InTeI (P2_1/c, monoclinic) | optB86b-vdW | density 5.29 g/cm³ | energy relative to competing phases -25 meV per atom; vs experiment: density = 5.07 g/cm³ (monoclinic, experimental density, not X-ray)
sodium silver sulfide Na3AgS2 (Ibam, orthorhombic) | r2SCAN+rVV10 | density 2.94 g/cm³ | energy relative to competing phases -13 meV per atom | E_coh 3.13 eV per atom
CoVO(AsO4) (C2/c) | r2SCAN | density 4.69 g/cm³ | energy relative to competing phases 100 meV per atom | E_coh 5.03 eV per atom
sodium nickel hydride Na3NiH5 (I4mm, tetragonal) | r2SCAN | density 2.26 g/cm³ | E_coh 2.40 eV per atom